Compound & Space group & Method & Result \\
\hline
orthorhombic MgGeN2 & Pna21 & HSE06 & unit-cell volume (16 atoms) 187.2 Å³; volume per atom 11.70 Å³ \\
MgCuGe3N5 & #4 & r2SCAN & volume of the unit cell 227.8 Å³; number of atoms in the cell 20 \\